r²SCAN+rVV10 run on Na3YbBr6 [C2] finished: conduction-band effective mass at 4° from the normal to the (001) plane = 39 m_0